First-principles data

When orthorhombic Y₂HfS₅ (space group Pnma) is calculated with r2SCAN, the temperature derivative of the valence band maximum energy at 300 K without thermal expansion is 0.21 meV/K, the ZPR_v at fixed lattice constants is 60 meV and the valence band edge shift at 300 K (fixed lattice) is 98 meV. When monoclinic YAl₇N₈ (space group Cm) is calculated with r2SCAN, the temperature derivative of the valence band maximum energy at 300 K without thermal expansion is 0.44 meV/K, the ZPR_v at fixed lattice constants is 303 meV and the valence band edge shift at 300 K (fixed lattice) is 381 meV. We ran r2SCAN on β-silver gallium oxide (remark: By 300 K the gap moves by over half of itself, which is too much for a theory of second order) and found that its temperature derivative of the valence band maximum energy at 300 K without thermal expansion is 0.90 meV/K, its ZPR_v at fixed lattice constants is 282 meV and its valence band edge shift at 300 K (fixed lattice) is 475 meV. When rock-salt calcium sulfide is calculated with r2SCAN, the temperature derivative of the conduction band minimum energy at 300 K without thermal expansion is -0.10 meV/K, the zero-point renormalization of the conduction band minimum at fixed lattice parameters is -61 meV and the CB edge energy shift ΔE_c at 300 K excluding lattice expansion is -75 meV. When MgHf2O5 (space group Cmcm) is calculated with r2SCAN, the temperature derivative of the conduction band minimum energy at 300 K without thermal expansion is -0.47 meV/K, the zero-point renormalization of the conduction band minimum at fixed lattice parameters is -223 meV and the CB edge energy shift ΔE_c at 300 K excluding lattice expansion is -302 meV. When karrooite (magnesium dititanate) (space group Cmcm) is calculated with r2SCAN, the temperature derivative of the valence band maximum energy at 300 K without thermal expansion is 0.28 meV/K, the ZPR_v at fixed lattice constants is 276 meV and the valence band edge shift at 300 K (fixed lattice) is 315 meV.